L12 CuNi3 by DFT-r2SCAN -> absolute Raman efficiency of the dominant peak 0 ×10⁻⁹ per cm per sr, total Raman scattering efficiency S 0 ×10⁻⁹ per cm per sr